DFT results

At the r²SCAN+U level, Cl2 F1 K1 Mn1 (P4/mmm, No. 123) shows a hole mass (in the ab plane) of 7.6 m_e and a hole mass (along c) of 2.3 m_e.